{"formula": "rock-salt CaTe", "xc": "DFT (LDA)", "unit cell volume (Z = 4) [Å³]": 240.8}
{"formula": "Li4Pd", "sg": "I4/m, tetragonal", "xc": "DFT-r2SCAN", "unit cell volume (Z = 2) [Å³]": 165.8, "volume per atom [Å³]": 16.58}
{"formula": "Tl4Se5Te", "sg": "I4/m, tetragonal", "xc": "DFT-r2SCAN", "cell volume V [Å³]": 560.5, "number of formula units Z": 2}
{"formula": "Ac2BiN", "sg": "P4/nmm", "xc": "r²SCAN+rVV10", "volume of the unit cell [Å³]": 244.8, "number of atoms in the cell": 8}
{"formula": "WO3", "sg": "Pm-3m, cubic", "xc": "DFT-PBE", "unit cell volume (Z = 1) [Å³]": 55.80, "volume per atom [Å³]": 13.95}
{"formula": "ScCu3Al2O6", "sg": "P-3m1, trigonal", "xc": "DFT-PBEsol", "volume of the unit cell (12 atoms) [Å³]": 129.4}
{"formula": "Ta3WMn2", "sg": "P4/mmm, tetragonal", "xc": "r²SCAN+rVV10", "unit cell volume (Z = 1) [Å³]": 89.92}
{"formula": "BaSc2Se4", "sg": "Cmcm, orthorhombic", "xc": "r²SCAN+rVV10", "conventional cell volume [Å³]": 717.4, "number of atoms in the cell": 28}
{"formula": "L12 CrPt3", "xc": "LAK", "unit cell volume (4 atoms) [Å³]": 61.48}
{"formula": "Cd2GeSe4", "sg": "I-4, tetragonal", "xc": "r²SCAN+rVV10", "unit cell volume [Å³]": 369.9, "number of atoms in the cell": 14}
{"formula": "ScBi3Sb2Se9", "sg": "P3m1, trigonal", "xc": "vdW-DF2", "volume of the conventional unit cell (15 atoms) [Å³]": 468.6, "volume per atom [Å³]": 31.24}
{"formula": "scheelite-type BaWO4", "sg": "I4_1/a, tetragonal", "xc": "DFT-PBE", "cell volume [Å³]": 413.5, "number of atoms in the cell": 24, "volume per atom [Å³]": 17.23}
{"formula": "BiTi6S13F", "sg": "R3, rhombohedral", "xc": "HSE06+D3", "unit-cell volume (hexagonal axes) [Å³]": 1307, "number of formula units Z": 3}
{"formula": "Cs2GeOSeS", "sg": "C2/m, monoclinic", "xc": "r²SCAN+rVV10", "unit cell volume [Å³]": 769.4, "number of atoms in the cell": 24}
{"formula": "Ti3IrCuIn3", "sg": "P-6, hexagonal", "xc": "r²SCAN+SOC", "cell volume V (Z = 1) [Å³]": 140.4, "volume per atom [Å³]": 17.55}
{"formula": "SmDyAl2O6", "sg": "Pmn2_1, orthorhombic", "xc": "DFT-r2SCAN", "conventional cell volume [Å³]": 206.0, "number of atoms in the cell": 20}
{"formula": "baddeleyite-type TiO2", "sg": "P21/c", "xc": "DFT-PBEsol", "unit cell volume (12 atoms) [Å³]": 114.7, "volume per atom [Å³]": 9.560}
{"formula": "LiLuS2", "sg": "R-3m, rhombohedral", "xc": "DFT-PBEsol", "unit-cell volume (hexagonal axes) [Å³]": 224.4, "number of formula units Z": 3}
{"formula": "rock-salt MgS", "sg": "Fm-3m", "xc": "DFT-PBE", "volume of the conventional unit cell (8 atoms) [Å³]": 142.9, "volume per atom [Å³]": 17.86}
{"formula": "Co3AlO6", "sg": "R3, rhombohedral", "xc": "DFT-r2SCAN", "conventional cell volume (hexagonal axes, 30 atoms) [Å³]": 253.8}
{"formula": "Ca2MgRh2", "sg": "Immm", "xc": "DFT-r2SCAN", "volume of the unit cell (Z = 2) [Å³]": 212.5}
{"formula": "BaCu4P2", "sg": "P2/m", "xc": "DFT-r2SCAN", "cell volume [Å³]": 121.2, "number of atoms in the cell": 7}
{"formula": "BaCa2F6", "sg": "Immm, orthorhombic", "xc": "DFT-HSE06", "volume of the unit cell (Z = 2) [Å³]": 281.9}
{"formula": "L12 PtNi3", "sg": "Pm-3m", "xc": "DFT (LDA)", "unit-cell volume [Å³]": 45.23, "number of formula units Z": 1}
{"formula": "CsTl2InCl6", "sg": "R-3, rhombohedral", "xc": "r²SCAN+rVV10", "unit cell volume (hexagonal axes) [Å³]": 995.7, "number of atoms in the cell": 30}
{"formula": "Tl2Cd2(SO4)3", "sg": "P2_13, cubic", "xc": "rev-vdW-DF2", "unit-cell volume (Z = 4) [Å³]": 1123}
{"formula": "HfZrCrN3", "sg": "C2, monoclinic", "xc": "DFT-HSE06", "cell volume V (Z = 2) [Å³]": 133.1}
{"formula": "Ta3CuZn2", "sg": "P4/mmm", "xc": "r²SCAN-L", "volume of the unit cell [Å³]": 93.74, "number of formula units Z": 1}
{"formula": "SrAg2GeS4", "sg": "I222", "xc": "DFT-HSE06", "unit cell volume (16 atoms) [Å³]": 364.9}
{"formula": "In3B2As5", "sg": "Imm2", "xc": "PET-MAD-S 1.6 (machine-learned potential)", "volume of the conventional unit cell [Å³]": 430.2, "number of formula units Z": 2}
{"formula": "HoNbB4", "sg": "P6/mmm, hexagonal", "xc": "DFT-r2SCAN", "unit cell volume (6 atoms) [Å³]": 61.80}
{"formula": "Cu2MgSiSe4", "sg": "I-42m, tetragonal", "xc": "DFT-r2SCAN", "cell volume V [Å³]": 350.7, "number of formula units Z": 2}